Q: What does r²SCAN+rVV10 give for orthorhombic AsPO$_4$ [Pnma] (at a temperature of 300 K)?
A: The lattice component of thermal conductivity (κ$_l$) is 4.0 W/mK, the monoisotopic lattice thermal conductivity is 4.0 W/mK, the lattice thermal conductivity κ$_L$ for 100 nm grains is 3.2 W/mK, the thermal diffusivity due to phonons is 1.8 mm²/s, the volumetric heat capacity at constant volume is 2.19 MJ/(m³ K) and the heat-capacity-weighted mean anharmonic linewidth relative to frequency (%) is 2.0.

Task: estimate the r²SCAN result for γ′-Ni$_3$Al (at a temperature of 300 K) (remark: metallic, and in good metals electrons carry most of the heat; the lattice part leaves out scattering by electrons, so may be too high).
Answer: lattice component of thermal conductivity (κ$_l$) 20 W/mK, monoisotopic lattice thermal conductivity 22 W/mK, lattice thermal conductivity κ$_L$ for 100 nm grains 15 W/mK, thermal diffusivity due to phonons 6.0 mm²/s, volumetric heat capacity at constant volume 3.39 MJ/(m³ K) and heat-capacity-weighted mean anharmonic linewidth relative to frequency (%) 0.97
In experiments on it, the thermal conductivity is 28.85 W/(m K) (L1_2).

Task: estimate the r²SCAN+rVV10 result for BaSr2Bi2 [P-3m1] (at 300 K).
Answer: κ$_L$,a 1.4 W/mK, κ$_L$ along b 1.4 W/mK and lattice thermal conductivity along the c axis 1.7 W/mK

Q: What does r²SCAN give for trigonal Li$_2$BaMg(PO$_4$)$_2$ [P$\bar{3}$] (at a temperature of 300 K)?
A: The lattice component of thermal conductivity (κ$_l$) is 3.1 W/mK, the monoisotopic lattice thermal conductivity is 3.1 W/mK, the lattice thermal conductivity κ$_L$ for 100 nm grains is 2.3 W/mK, the thermal diffusivity due to phonons is 1.2 mm²/s, the volumetric heat capacity at constant volume is 2.52 MJ/(m³ K) and the heat-capacity-weighted mean anharmonic linewidth relative to frequency (%) is 3.2.

Q: What does r²SCAN give for La2Pt2O5 [P42/m] (at 600 K)?
A: The lattice component of thermal conductivity (κ$_l$) is 4.1 W/mK, the monoisotopic lattice thermal conductivity is 4.2 W/mK, the lattice thermal conductivity κ$_L$ for 100 nm grains is 3.1 W/mK, the thermal diffusivity due to phonons is 1.5 mm²/s, the volumetric heat capacity at constant volume is 2.76 MJ/(m³ K) and the heat-capacity-weighted mean anharmonic linewidth relative to frequency (%) is 2.2.

Task: estimate the r²SCAN result for melilite-type La$_2$Be$_2$GeO$_7$ (at a temperature of 600 K).
Answer: lattice component of thermal conductivity (κ$_l$) 3.5 W/mK, monoisotopic lattice thermal conductivity 3.6 W/mK, lattice thermal conductivity κ$_L$ for 100 nm grains 2.6 W/mK, thermal diffusivity due to phonons 1.2 mm²/s, volumetric heat capacity at constant volume 3.06 MJ/(m³ K) and heat-capacity-weighted mean anharmonic linewidth relative to frequency (%) 4.5

Task: estimate the r²SCAN result for tetragonal Cu$_2$ZnO$_4$ [I4$_1$/a] (at a temperature of 600 K).
Answer: κ$_L$,a 4.1 W/mK, κ$_L$ along b 4.1 W/mK and lattice thermal conductivity along the c axis 5.2 W/mK

Q: What does r²SCAN+U give for monoclinic BaCr(PO$_4$)$_2$ [C2/m] (at a temperature of 600 K)?
A: The lattice component of thermal conductivity (κ$_l$) is 1.8 W/mK, the monoisotopic lattice thermal conductivity is 1.8 W/mK, the lattice thermal conductivity κ$_L$ for 100 nm grains is 1.6 W/mK, the thermal diffusivity due to phonons is 0.65 mm²/s, the volumetric heat capacity at constant volume is 2.73 MJ/(m³ K) and the heat-capacity-weighted mean anharmonic linewidth relative to frequency (%) is 5.0.